Computed values

spurrite Ca5Si2O11C; r2SCAN; density-of-states mass of conduction electrons: 0.66 m_e; effective density of states for electrons at T = 300 K: 1.4e+19 per cm³; energy difference between the first and second conduction bands: 0.09 eV; effective mass of holes: 4.2 m_e; valence-band density-of-states effective mass: 9.2 m_e; valence band effective density of states Nv at 300 K: 7e+20 per cm³
ZnZr4C2S (P-6m2); r2SCAN; unscreened plasma frequency: 3.29 eV; Fermi velocity vF (rms): 3.57 ×10⁵ m/s; resistivity–mean free path product (ρλ): 18.5 ×10⁻¹⁶ Ω m²; minimum plasma energy ħω_p: 1.75 eV; maximum plasma frequency: 3.84 eV; resistivity–mean free path product along the best axis: 14.3 ×10⁻¹⁶ Ω m²
BaSb2B4O12 (C2/c), electrons; HSE06 + SOC; Seebeck coefficient S at T = 900 K and doping concentration 1e+18 cm⁻³: -591 μV/K; Seebeck coefficient S at T = 900 K and doping concentration 1e+19 cm⁻³: -394 μV/K; Seebeck coefficient S at T = 900 K and doping concentration 1e+20 cm⁻³: -205 μV/K; Seebeck coefficient S at T = 900 K and doping concentration 1e+21 cm⁻³: -53 μV/K
Gd5As2O10F (P1); r2SCAN; average volume per atom: 15.0 Å3/atom
Zr3N2S (P63/mmc); OFR2 (remark: doubtful: it includes the strain energy of another functional's geometry); formation enthalpy: -1.88 eV atom⁻¹
scandium tungsten nitride (ScWN3) (R3c), holes; r²SCAN + SOC; Seebeck coefficient S at T = 900 K and doping concentration 1e+18 cm⁻³: 875 μV/K; Seebeck coefficient S at T = 900 K and doping concentration 1e+19 cm⁻³: 680 μV/K; Seebeck coefficient S at T = 900 K and doping concentration 1e+20 cm⁻³: 481 μV/K; Seebeck coefficient S at T = 900 K and doping concentration 1e+21 cm⁻³: 282 μV/K
Lu2S2Te (Immm), (010)-oriented surface, 7.8 Å film; HSE06; γ_surf: 0.42 J m-2
Co5PdS8 (F-43m); r2SCAN; optical dielectric constant (real part, 633 nm): 6.2; imaginary part of the dielectric constant at a wavelength of 633 nm: 15
lead lanthanum vanadium oxide (PbLa3VO8) (Cmcm); HSE06; clamped-ion dielectric permittivity ε(∞): 4.17; optical index n: 2.04; optical anisotropy Δn: 0.017; sub-gap reflectivity R: 0.117; αel: 25.6 Å³ per formula unit
scandium sesquiselenide (Sc2Se3) (Immm), -0.5% uniaxial strain along [010]; PET-OMat-S (machine-learned potential); E_strain: 0.251 meV per atom; uniaxial stress (tension positive): -0.655 GPa
AgSc(SeO4)2 (C2/m); r2SCAN; electron effective mass along b: 0.46 m_e; effective electron mass at 11° to the [101] direction: 0.61 m_e; effective electron mass at 21° to the [10−1] direction: 0.77 m_e
cesium copper scandium telluride (CsCu2Sc3Te6) (C2/m), electron carriers; r²SCAN + SOC (remark: The undoped crystal's own electrons and holes change the coefficient by 10 μV/K or more up to 10¹⁹ per cm³ at 300 K, up to 10²⁰ at 600 K and up to 10²⁰ at 900 K, and the second set's often at heavier doping and lower temperature too. Those values, of which some even have their sign reversed, hang on the gap, and on giving electrons and holes the same relaxation time. r2SCAN usually makes a gap too narrow. HSE06 gives these bands a gap of 0.47 eV); Seebeck coefficient S at T = 600 K and doping concentration 1e+18 cm⁻³: 20 μV/K; Seebeck coefficient S at T = 600 K and doping concentration 1e+19 cm⁻³: -29 μV/K; Seebeck coefficient S at T = 600 K and doping concentration 1e+20 cm⁻³: -208 μV/K; Seebeck coefficient S at T = 600 K and doping concentration 1e+21 cm⁻³: -85 μV/K
HfK2H4F2 (Amm2); SevenNet-l3i5 (machine-learned potential); formation enthalpy: -1.25 eV atom⁻¹
lanthanum manganese gallium germanide (La3MnGa3Ge2) (P-62m), (10-10)-oriented surface, 12.4 Å film; HSE06 (remark: not the ground state); N(E) within ~0.2 eV of EF: 0.418 states/eV per atom; spin polarisation near the Fermi level: -18.92 %; max. atomic spin moment ms: 3.998 μB
FeVO4 (Cmcm); r²SCAN+U and HSE06; frequency of the most intense IR-active phonon: 643 cm^-1; integrated intensity of the strongest infrared absorption band: 1962 km/mol; sum of infrared (IR) band intensities: 7350 km/mol; wavenumber of the highest-lying longitudinal polar phonon: 1014 cm^-1
Ag2Cr2O7 (C2/m); r2SCAN; C11: 92.5 GPa; C12: 34.6 GPa; C13: 44.2 GPa; C22: 70.2 GPa; C23: 55.5 GPa; C33: 70.6 GPa
CoIr3 intermetallic (P4/mmm); r2SCAN; volumetric mass density: 19.65 g/cm³; cohesion energy: 6.49 eV atom⁻¹; total DOS at the Fermi energy: 0.84 per eV per atom
indium metal (In) (Pm-3n); PBEsol; softest optical mode frequency at q = 0 (negative if unstable): 22.82 cm^-1
lithium platinum scandium oxide (Li3PtSc3O8) (R-3m); r2SCAN; energy above the convex hull: 58 meV per atom; cohesion energy: 5.71 eV atom⁻¹; volumetric mass density: 4.95 g/cm³; formation enthalpy with spin-orbit coupling: -2.697 eV atom⁻¹
Pd8In2Al intermetallic (Immm); r2SCAN; optical dielectric constant (real part, 633 nm): -9.3; imaginary part of the dielectric constant at a wavelength of 633 nm: 16
Li3BN2 (P42/mnm); r2SCAN; static dielectric constant κ: 16.3
Cu5Al intermetallic (Cmmm); MACE-MPA-0 (machine-learned potential); softest optical mode frequency at q = 0 (negative if unstable): 141.2 cm^-1
BiNbO4 (P-1), interstitial Nb; HSE06 (remark: further charges may be stable); transition level (4+/5+) above Ev: 2.49 eV; transition level (4+/5+) below Ec: 1.36 eV; transition level (3+/4+) above Ev: 2.70 eV; transition level (3+/4+) below Ec: 1.15 eV; transition level (1+/3+) above Ev: 2.87 eV; transition level (1+/3+) below Ec: 0.97 eV
strontium magnesium germanide (SrMg3Ge2) (Pn-3m); OFR2; formation enthalpy: -0.22 eV atom⁻¹
Pt5AlP (P4/mmm), electrons; r²SCAN + SOC (remark: The undoped crystal's own electrons and holes change the coefficient by 10 μV/K or more up to 10²¹ per cm³ at 300 K, up to 10²¹ at 600 K and up to 10²¹ at 900 K, and the second set's often at heavier doping and lower temperature too. Those values hang on the overlap, and on giving electrons and holes the same relaxation time. r2SCAN can close a real gap. HSE06 gives these bands no gap); Seebeck coefficient S at T = 300 K and doping concentration 1e+18 cm⁻³: -2 μV/K; Seebeck coefficient S at T = 300 K and doping concentration 1e+19 cm⁻³: -2 μV/K; Seebeck coefficient S at T = 300 K and doping concentration 1e+20 cm⁻³: -2 μV/K; Seebeck coefficient S at T = 300 K and doping concentration 1e+21 cm⁻³: -6 μV/K
CaB2TeO6 (R-3); r²SCAN + SOC; spin-orbit-induced spin splitting in the valence band: 0.00 meV; coefficient α of the SOC-induced valence-band spin splitting: 0.00 eV Å; spin splitting of the conduction band: 0.00 meV; conduction-band spin-splitting coefficient α: 0.00 eV Å
Hf2RuPdBi2 intermetallic (I-42d); r2SCAN; in-plane (ab) electron effective mass: 0.18 m_e; electron m* (∥ c): 0.17 m_e
SnCdSbP (Cc), C_Sb defect; HSE06; acceptor level (1−/0) above Ev: 0.02 eV; acceptor level (1−/0) below Ec: 0.57 eV
Ca3Co2H12 (P-3m1); r²SCAN shifted to the HSE06 gap; long-wavelength index of refraction: 1.97; clamped-ion dielectric permittivity ε(∞): 3.87; refractive index at 589 nm: 2.01; long-wavelength birefringence: 0.021; birefringence (λ = 589 nm): 0.025; Abbe's number: 30
Sr4AuZn3 intermetallic (Pmm2), -3% biaxial strain in the (001) plane; HSE06; average volume per atom: 31.3 Å3/atom
Ca2MgIn6 intermetallic (P6/mmm); r2SCAN; unscreened plasma frequency: 5.84 eV; Fermi velocity vF (rms): 9.44 ×10⁵ m/s; resistivity–mean free path product (ρλ): 14.1 ×10⁻¹⁶ Ω m²; minimum plasma energy ħω_p: 5.43 eV; maximum plasma frequency: 6.58 eV; resistivity–mean free path product along the best axis: 11.4 ×10⁻¹⁶ Ω m²
La5InAl5 intermetallic (P-6m2); r2SCAN; rms electron speed at EF: 0.28 ×10⁶ m/s; ħω_ln: 11 meV; Allen–Dynes root-mean-square phonon frequency ω2: 16 meV; λ⟨(ħω)²⟩: 130 meV²; λ-weighted median phonon energy: 10 meV; high-energy cut-off of the phonon spectrum: 44 meV